{"formula": "Zr4AgIn3", "sg": "I4/mmm", "xc": "DFT (r2SCAN)", "average interband ε₂ between 800 and 2500 nm": 31}